First-principles data

r²SCAN+rVV10 predicts that the 237Np Mössbauer spectrum of Rb2NaNp3S8 [Pc] has a mean isomer shift against NpAl2 of -8 mm/s.